Task: estimate the r2SCAN meta-GGA result for Ba2ScO4 (#139).
Answer: ρ × λ (worst axis) 50.9 ×10⁻¹⁶ Ω m² and transport spin polarisation -100 %

Q: What does r2SCAN meta-GGA give for Nb2Mn4Si5 (#72)?
A: The E_form is -0.51 eV per atom.